{"compound": "intermetallic CaScPt2Ga2", "space_group": "P-3m1", "method": "DFT-r2SCAN", "unscreened Drude plasma energy [eV]": 5.19, "minimum unscreened ħω_p over polarizations [eV]": 3.85, "first (lowest) plasmon energy [eV]": 13.19, "plasmonic quality factor −ε_1/ε_2 at 633 nm": 0.21, "solar absorptance at zero transmittance [%]": 41, "visible light transmittance of a 10 nm film [%]": 40}
{"compound": "intermetallic Y4NiPd3", "space_group": "Pm", "method": "DFT-r2SCAN", "unscreened Drude plasma energy [eV]": 3.65, "minimum unscreened ħω_p over polarizations [eV]": 2.99, "first (lowest) plasmon energy [eV]": 11.40, "plasmonic quality factor −ε_1/ε_2 at 633 nm": 0.13, "solar absorptance at zero transmittance [%]": 42, "visible light transmittance of a 10 nm film [%]": 29}
{"compound": "LuNiAl", "space_group": "P-62m", "method": "DFT-r2SCAN", "unscreened Drude plasma energy [eV]": 4.43, "minimum unscreened ħω_p over polarizations [eV]": 3.62, "first (lowest) plasmon energy [eV]": 16.15, "solar absorptance at zero transmittance [%]": 39, "visible light transmittance of a 10 nm film [%]": 23, "spectral width of the hyperbolic regime [eV]": 0.00}
{"compound": "intermetallic Sr3Ag2Au4", "space_group": "C2/m", "method": "DFT-r2SCAN", "unscreened Drude plasma energy [eV]": 4.43, "minimum unscreened ħω_p over polarizations [eV]": 3.37, "first (lowest) plasmon energy [eV]": 7.19, "plasmonic quality factor −ε_1/ε_2 at 633 nm": 0.24, "solar absorptance at zero transmittance [%]": 42, "visible light transmittance of a 10 nm film [%]": 36}
{"compound": "C14 Laves phase TbRe2", "method": "DFT-r2SCAN", "unscreened Drude plasma energy [eV]": 3.96, "minimum unscreened ħω_p over polarizations [eV]": 3.81, "plasmonic quality factor −ε_1/ε_2 at 633 nm": 0.25, "solar absorptance at zero transmittance [%]": 36, "visible light transmittance of a 10 nm film [%]": 17, "mean imaginary dielectric constant ε₂ due to interband transitions at wavelengths of 800 to 2500 nm": 58}
{"compound": "CeNi4Al", "space_group": "Cmmm", "method": "DFT-r2SCAN", "unscreened Drude plasma energy [eV]": 3.45, "minimum unscreened ħω_p over polarizations [eV]": 3.01, "first (lowest) plasmon energy [eV]": 13.43, "plasmonic quality factor −ε_1/ε_2 at 633 nm": 0.34, "solar absorptance at zero transmittance [%]": 35, "visible light transmittance of a 10 nm film [%]": 22}
{"compound": "intermetallic Mg6RhIn", "space_group": "R-3m", "method": "DFT-r2SCAN", "unscreened Drude plasma energy [eV]": 5.41, "minimum unscreened ħω_p over polarizations [eV]": 4.98, "first (lowest) plasmon energy [eV]": 11.89, "plasmonic quality factor −ε_1/ε_2 at 633 nm": 0.64, "solar absorptance at zero transmittance [%]": 30, "visible light transmittance of a 10 nm film [%]": 20}
{"compound": "intermetallic Ti5MnAl2", "space_group": "I4/mmm", "method": "DFT-r2SCAN", "unscreened Drude plasma energy [eV]": 2.96, "minimum unscreened ħω_p over polarizations [eV]": 2.18, "first (lowest) plasmon energy [eV]": 16.42, "solar absorptance at zero transmittance [%]": 43, "visible light transmittance of a 10 nm film [%]": 18, "spectral width of the hyperbolic regime [eV]": 0.00}
{"compound": "intermetallic Fe5Rh4Pd", "space_group": "P4/mmm", "method": "DFT-r2SCAN", "unscreened Drude plasma energy [eV]": 5.21, "minimum unscreened ħω_p over polarizations [eV]": 4.91, "solar absorptance at zero transmittance [%]": 41, "visible light transmittance of a 10 nm film [%]": 16, "spectral width of the hyperbolic regime [eV]": 0.00, "mean imaginary dielectric constant ε₂ due to interband transitions at wavelengths of 800 to 2500 nm": 24}
{"compound": "intermetallic Mg6In5Ga", "space_group": "Cmmm", "method": "DFT-r2SCAN", "unscreened Drude plasma energy [eV]": 9.07, "minimum unscreened ħω_p over polarizations [eV]": 8.68, "first (lowest) plasmon energy [eV]": 11.74, "plasmonic quality factor −ε_1/ε_2 at 633 nm": 0.63, "solar absorptance at zero transmittance [%]": 16, "visible light transmittance of a 10 nm film [%]": 12}
{"compound": "CaZn10Al2", "space_group": "Fmmm", "method": "DFT-r2SCAN", "unscreened Drude plasma energy [eV]": 5.48, "minimum unscreened ħω_p over polarizations [eV]": 4.90, "first (lowest) plasmon energy [eV]": 12.47, "plasmonic quality factor −ε_1/ε_2 at 633 nm": 0.56, "solar absorptance at zero transmittance [%]": 25, "visible light transmittance of a 10 nm film [%]": 10}
{"compound": "calcium nickel copper silicide (CaNiCuSi)", "space_group": "R3m", "method": "DFT-r2SCAN", "unscreened Drude plasma energy [eV]": 5.35, "minimum unscreened ħω_p over polarizations [eV]": 1.93, "first (lowest) plasmon energy [eV]": 13.58, "plasmonic quality factor −ε_1/ε_2 at 633 nm": 0.49, "solar absorptance at zero transmittance [%]": 39, "visible light transmittance of a 10 nm film [%]": 48}
{"compound": "intermetallic Mg2PdIn2", "space_group": "I4_1/amd", "method": "DFT-r2SCAN", "unscreened Drude plasma energy [eV]": 6.93, "minimum unscreened ħω_p over polarizations [eV]": 6.72, "first (lowest) plasmon energy [eV]": 10.84, "plasmonic quality factor −ε_1/ε_2 at 633 nm": 1.2, "solar absorptance at zero transmittance [%]": 21, "visible light transmittance of a 10 nm film [%]": 25}
{"compound": "intermetallic Y4Ru3Au", "space_group": "P4/mmm", "method": "DFT-r2SCAN", "unscreened Drude plasma energy [eV]": 4.50, "minimum unscreened ħω_p over polarizations [eV]": 4.41, "first (lowest) plasmon energy [eV]": 11.46, "plasmonic quality factor −ε_1/ε_2 at 633 nm": 0.39, "solar absorptance at zero transmittance [%]": 40, "visible light transmittance of a 10 nm film [%]": 36}
{"compound": "ScPt2", "space_group": "I41/amd", "method": "DFT-r2SCAN", "unscreened Drude plasma energy [eV]": 3.92, "minimum unscreened ħω_p over polarizations [eV]": 2.64, "first (lowest) plasmon energy [eV]": 12.16, "solar absorptance at zero transmittance [%]": 46, "visible light transmittance of a 10 nm film [%]": 18, "spectral width of the hyperbolic regime [eV]": 0.00}
{"compound": "La4SiSbSe2", "space_group": "P2/m", "method": "r2SCAN+rVV10", "unscreened Drude plasma energy [eV]": 3.16, "minimum unscreened ħω_p over polarizations [eV]": 3.10, "first (lowest) plasmon energy [eV]": 0.84, "width of the transparent window on the high-energy side of the plasmon [eV]": 0.00, "solar absorptance at zero transmittance [%]": 66, "visible light transmittance of a 10 nm film [%]": 50}
{"compound": "intermetallic RhPdGa", "space_group": "I4mm", "method": "DFT-r2SCAN", "unscreened Drude plasma energy [eV]": 5.90, "minimum unscreened ħω_p over polarizations [eV]": 5.56, "first (lowest) plasmon energy [eV]": 17.87, "plasmonic quality factor −ε_1/ε_2 at 633 nm": 0.51, "solar absorptance at zero transmittance [%]": 36, "visible light transmittance of a 10 nm film [%]": 31}
{"compound": "intermetallic TiTa3Mo", "space_group": "Cm", "method": "DFT-r2SCAN", "unscreened Drude plasma energy [eV]": 4.89, "minimum unscreened ħω_p over polarizations [eV]": 4.60, "first (lowest) plasmon energy [eV]": 21.66, "plasmonic quality factor −ε_1/ε_2 at 633 nm": 0.17, "solar absorptance at zero transmittance [%]": 35, "visible light transmittance of a 10 nm film [%]": 25}
{"compound": "scandium nickel germanide (Sc5Ni4Ge6)", "space_group": "Immm", "method": "DFT-r2SCAN", "unscreened Drude plasma energy [eV]": 2.01, "minimum unscreened ħω_p over polarizations [eV]": 1.44, "first (lowest) plasmon energy [eV]": 16.85, "solar absorptance at zero transmittance [%]": 49, "visible light transmittance of a 10 nm film [%]": 24, "spectral width of the hyperbolic regime [eV]": 0.00}
{"compound": "intermetallic La3Ag4Sn4", "space_group": "Immm", "method": "DFT-r2SCAN", "unscreened Drude plasma energy [eV]": 2.73, "minimum unscreened ħω_p over polarizations [eV]": 2.14, "first (lowest) plasmon energy [eV]": 12.22, "solar absorptance at zero transmittance [%]": 50, "visible light transmittance of a 10 nm film [%]": 23, "spectral width of the hyperbolic regime [eV]": 0.00}
{"compound": "scandium magnesium zirconium carbide (Sc2MgZrC)", "space_group": "P4/mmm", "method": "DFT-r2SCAN", "unscreened Drude plasma energy [eV]": 2.14, "minimum unscreened ħω_p over polarizations [eV]": 2.05, "first (lowest) plasmon energy [eV]": 8.05, "solar absorptance at zero transmittance [%]": 52, "visible light transmittance of a 10 nm film [%]": 25, "spectral width of the hyperbolic regime [eV]": 0.00}
{"compound": "intermetallic Ba2Ni", "space_group": "P4_2/mnm", "method": "DFT-r2SCAN", "unscreened Drude plasma energy [eV]": 1.99, "minimum unscreened ħω_p over polarizations [eV]": 1.93, "first (lowest) plasmon energy [eV]": 7.63, "plasmonic quality factor −ε_1/ε_2 at 633 nm": 0.33, "solar absorptance at zero transmittance [%]": 46, "visible light transmittance of a 10 nm film [%]": 36}
{"compound": "intermetallic LaZn2Al3", "space_group": "C2/m", "method": "DFT-r2SCAN", "unscreened Drude plasma energy [eV]": 3.58, "minimum unscreened ħω_p over polarizations [eV]": 2.47, "first (lowest) plasmon energy [eV]": 13.37, "plasmonic quality factor −ε_1/ε_2 at 633 nm": 0.23, "solar absorptance at zero transmittance [%]": 34, "visible light transmittance of a 10 nm film [%]": 15}
{"compound": "SrAu2In2", "space_group": "P4/nmm", "method": "DFT-r2SCAN", "unscreened Drude plasma energy [eV]": 5.10, "minimum unscreened ħω_p over polarizations [eV]": 3.81, "first (lowest) plasmon energy [eV]": 9.36, "plasmonic quality factor −ε_1/ε_2 at 633 nm": 0.98, "solar absorptance at zero transmittance [%]": 30, "visible light transmittance of a 10 nm film [%]": 31}
{"compound": "La3As2Te", "space_group": "P-3m1", "method": "r2SCAN+rVV10", "unscreened Drude plasma energy [eV]": 3.05, "minimum unscreened ħω_p over polarizations [eV]": 2.05, "first (lowest) plasmon energy [eV]": 1.16, "width of the transparent window on the high-energy side of the plasmon [eV]": 0.59, "solar absorptance at zero transmittance [%]": 66, "visible light transmittance of a 10 nm film [%]": 52}
{"compound": "ThCr2Si2-type BaPd2As2", "space_group": "I4/mmm", "method": "DFT-r2SCAN", "unscreened Drude plasma energy [eV]": 4.76, "minimum unscreened ħω_p over polarizations [eV]": 4.30, "first (lowest) plasmon energy [eV]": 3.01, "width of the transparent window on the high-energy side of the plasmon [eV]": 0.00, "plasmonic quality factor −ε_1/ε_2 at 633 nm": 0.26, "solar absorptance at zero transmittance [%]": 48}
{"compound": "intermetallic LaHg3", "space_group": "P6_3/mmc", "method": "DFT-r2SCAN", "unscreened Drude plasma energy [eV]": 4.16, "first (lowest) plasmon energy [eV]": 10.59, "plasmonic quality factor −ε_1/ε_2 at 633 nm": 0.62, "solar absorptance at zero transmittance [%]": 35, "visible light transmittance of a 10 nm film [%]": 39, "spectral width of the hyperbolic regime [eV]": 0.00}
{"compound": "Ni4GeB", "space_group": "C2/c", "method": "DFT-r2SCAN", "unscreened Drude plasma energy [eV]": 4.36, "minimum unscreened ħω_p over polarizations [eV]": 4.04, "first (lowest) plasmon energy [eV]": 20.63, "plasmonic quality factor −ε_1/ε_2 at 633 nm": 0.43, "solar absorptance at zero transmittance [%]": 39, "visible light transmittance of a 10 nm film [%]": 31}
{"compound": "ThFe2Ge2", "space_group": "I4/mmm", "method": "DFT-r2SCAN", "unscreened Drude plasma energy [eV]": 2.21, "first (lowest) plasmon energy [eV]": 16.28, "solar absorptance at zero transmittance [%]": 48, "visible light transmittance of a 10 nm film [%]": 26, "mean imaginary dielectric constant ε₂ due to interband transitions at wavelengths of 800 to 2500 nm": 32}
{"compound": "lutetium cobalt boride (Lu4CoB13)", "space_group": "P4/mnc", "method": "DFT-r2SCAN", "unscreened Drude plasma energy [eV]": 2.77, "minimum unscreened ħω_p over polarizations [eV]": 2.57, "first (lowest) plasmon energy [eV]": 19.45, "solar absorptance at zero transmittance [%]": 48, "visible light transmittance of a 10 nm film [%]": 37, "spectral width of the hyperbolic regime [eV]": 0.00}
{"compound": "magnesium iridium tin silicide (Mg2Ir5SnSi2)", "space_group": "P4/mbm", "method": "DFT-r2SCAN", "unscreened Drude plasma energy [eV]": 4.31, "minimum unscreened ħω_p over polarizations [eV]": 2.93, "first (lowest) plasmon energy [eV]": 19.96, "plasmonic quality factor −ε_1/ε_2 at 633 nm": 0.27, "solar absorptance at zero transmittance [%]": 41}
{"compound": "dysprosium copper germanide (DyCu2Ge2)", "space_group": "I4/mmm", "method": "DFT-r2SCAN", "unscreened Drude plasma energy [eV]": 4.84, "minimum unscreened ħω_p over polarizations [eV]": 4.61, "first (lowest) plasmon energy [eV]": 16.25, "plasmonic quality factor −ε_1/ε_2 at 633 nm": 0.10, "solar absorptance at zero transmittance [%]": 45, "visible light transmittance of a 10 nm film [%]": 31}